Crystal, Symmetry, Case, Theory, Median mean free path of heat-carrying phonons [nm], v_median of heat-carrying phonons [km/s], Median phonon scattering time for heat-carrying modes [ps]
YBiV2O8, I-4m2, at 300 K, r2SCAN meta-GGA, 19, 2.5, 6.0